According to revTPSS, the Mn-Ir-Ag compound Mn2IrAg in P4/mmm has a volume of the conventional unit cell (4 atoms) of 56.88 Å³.
At the r²SCAN+U level, Fe4O3F5 in Pc shows a volume of the conventional unit cell (24 atoms) of 269.0 Å³.
According to r²SCAN, Al6As5Sb in P3m1 has a volume of the conventional unit cell of 286.9 Å³, a number of formula units Z of 1 and a volume per atom of 23.91 Å³.
At the r²SCAN level, the V-Cu-Zn compound VCuZn in I4mm shows a volume of the conventional unit cell (Z = 2) of 78.42 Å³.
At the r²SCAN+U level, Ni4VO4(PO4)F2 in P21/c shows a volume of the conventional unit cell of 710.4 Å³ and a number of atoms in the cell of 64.
According to SCAN+rVV10, Hg3PClI2 in Pm has a volume of the conventional unit cell of 217.5 Å³, a number of formula units Z of 1 and a volume per atom of 31.07 Å³.
According to r²SCAN+rVV10, TlSbH2F8 in C2/m has a volume of the conventional unit cell (Z = 2) of 347.3 Å³.
According to r²SCAN+rVV10, LiAlSeS in Pmm2 has a volume of the conventional unit cell of 83.60 Å³ and a number of formula units Z of 1.
According to r²SCAN+rVV10, Yb2O2S in P-3m1 has a volume of the conventional unit cell (5 atoms) of 75.99 Å³.
At the r²SCAN level, ZnBeWMoN4 in P3m1 shows a volume of the conventional unit cell (Z = 1) of 77.12 Å³ and a volume per atom of 9.640 Å³.
According to r²SCANh, Nd2Zn3P4 (neodymium zinc phosphide) in P63/mmc has a volume of the conventional unit cell of 383.4 Å³, a number of formula units Z of 2 and a volume per atom of 21.30 Å³.
At the r²SCAN level, the Ta-Cu compound Ta5Cu in P4/mmm shows a volume of the conventional unit cell (6 atoms) of 101.9 Å³ and a volume per atom of 16.98 Å³.
At the GGA-PBEsol level, the Ti-W-Nb-Co compound TiWNb2Co8 in P3m1 shows a volume of the conventional unit cell (Z = 1) of 142.9 Å³ and a volume per atom of 11.91 Å³.
According to GGA-PBE, Ba2BiScO6 (barium bismuth scandium oxide) in C2/m has a volume of the conventional unit cell of 302.4 Å³ and a number of atoms in the cell of 20.
At the GGA-PBEsol level, HfZr3Se8 in P1 shows a volume of the conventional unit cell of 267.9 Å³, a number of formula units Z of 1 and a volume per atom of 22.33 Å³.
At the HSE level, Cu2CdGeS2Se2 in Fmm2 shows a volume of the conventional unit cell (32 atoms) of 694.1 Å³.
According to r²SCAN+rVV10, BaSbTe3 in P212121 has a volume of the conventional unit cell of 1422 Å³ and a number of atoms in the cell of 40.
According to r²SCAN+rVV10, CuAlSnTe4 (copper aluminum tin telluride) in I-4 has a volume of the conventional unit cell of 433.4 Å³ and a number of formula units Z of 2.
According to r²SCAN+rVV10, Ca4SbBr5 in Cmmm has a volume of the conventional unit cell of 646.8 Å³ and a number of formula units Z of 2.
According to r²SCAN+rVV10, C14H36Cd2Cl8N6 in P-1 has a volume of the conventional unit cell (Z = 1) of 707.5 Å³ and a volume per atom of 10.72 Å³.
At the r²SCAN+U+rVV10 level, CrN6H18I7 in C2/m shows a volume of the conventional unit cell (Z = 2) of 993.3 Å³.
At the r²SCAN+U level, Rb3MoF8 (rubidium molybdenum fluoride) in Cmc21 shows a volume of the conventional unit cell of 826.1 Å³, a number of atoms in the cell of 48 and a volume per atom of 17.21 Å³.
At the SevenNet-l3i5 (machine-learned potential) level, ScAuGe (scandium gold germanide) in P63mc shows a volume of the conventional unit cell (6 atoms) of 114.6 Å³.
According to HSE06+D3(BJ), HfZrS2Te2 in Cm has a volume of the conventional unit cell of 302.0 Å³, a number of formula units Z of 2 and a volume per atom of 25.17 Å³.